Computed values

KLaCdBr6 (P-31c, no. 163); r2SCAN+rVV10; shortest Cd–Br distance 2.78 Å; shortest La–Br distance 2.95 Å; shortest K–Br distance 3.23 Å